Calculated properties

monoclinic Na2ZnGeS3Te (Cm)
functional: WC
average electron effective mass: 0.22 m_0

usovite (Ba2CaMgAl2F14)
functional: DFT-r2SCAN
bulk modulus K: 73 GPa

tetragonal NiCu3Zn4 (P4/mmm)
functional: DFT-r2SCAN
bulk modulus K: 141 GPa

tetragonal Cd4AsSe2I (I-42m), I_{As}⁰ defect, simulation box of 32 atoms
functional: DFT-r2SCAN
mean outward NN displacement Δr around the defect: 0.458 angstrom
largest displacement of a host atom: 0.461 angstrom

tetragonal Cs2PbCl5Br (I4mm)
functional: DFT-r2SCAN
remark: doubtful
hole eff. mass (directional harmonic avg.): 1.451 m_0

beta-caesium sulphate, H_{i} defect, at the defect's most favorable μ limit
functional: r2SCAN with HSE06 band edges
formation energy E_f of the defect with charge +1 for a Fermi level at the top of the valence band: -1.62 eV
formation energy E_f of the defect with charge 0 for a Fermi level at the top of the valence band: 3.36 eV
formation energy E_f of the defect with charge -1 for a Fermi level at the top of the valence band: 6.46 eV

monoclinic La2MnScS6 (P2_1/c)
functional: DFT-HSE06
computed smallest direct gap: 0.81 eV

tetragonal Fe3Pt2 (P4/mmm)
functional: DFT-r2SCAN
computed band gap including spin-orbit coupling: 0.00 eV